Calculated properties

[PBEsol + spin-orbit coupling] tetragonal Ta4NiP (space group P4/mcc): ρa(300 K) = 100 uOhm cm, ρc(300 K) = 57 uOhm cm
[DFT (r2SCAN)] beta1-NiZn (space group P4/mmm): ρa(300 K) = 5.0 uOhm cm, ρc(300 K) = 2.5 uOhm cm
[PBEsol + spin-orbit coupling] hexagonal Ba5Al5Pb (space group P-6m2): ρa(300 K) = 110 uOhm cm, ρc(300 K) = 87 uOhm cm
[DFT (r2SCAN)] B11 TiAu (space group P4/nmm): ρa(300 K) = 13 uOhm cm, ρc(300 K) = 32 uOhm cm
[PBEsol + spin-orbit coupling] tetragonal LaHf2Ir2 (space group I4/mmm): ρa(300 K) = 43 uOhm cm, ρc(300 K) = 72 uOhm cm
[DFT (r2SCAN)] hexagonal YNi6Si4 (space group P-6m2): ρa(300 K) = 32 uOhm cm, ρc(300 K) = 17 uOhm cm
[DFT (r2SCAN)] hexagonal SrYPt2As2 (space group P63/mmc): ρa(300 K) = 22 uOhm cm, ρc(300 K) = 270 uOhm cm